Computed values

Crystal  Method  Unit cell volume [Å³]  Number of formula units Z  Volume per atom [Å³]
double perovskite Cs2InSbCl6  rev-vdW-DF2  1382  4  34.55